Computed values

compound  functional  density of states N(E) averaged over approximately EF ± 0.2 eV [states/eV per atom]
Ti₂CGe MAX phase  AM05  0.395